According to r2SCANh, Cd3PI3 in Pm has a total magnetic moment of 0.00 μB per formula unit.
At the GGA-PBE level, Ti2NbVO8 in C222, No. 21 (remark: another spin order may be lower) shows a total magnetic moment of 1.93 μB per formula unit.
At the r2SCAN+rVV10 level, Li3Ti3Ta2Co5Ge5 in C2, No. 5 shows a total magnetic moment of 0.00 μB per formula unit.
At the GGA-PBEsol level, Ru4GeSi in P-6m2 (remark: another spin order may be lower) shows a total magnetic moment of 1.25 μB per formula unit.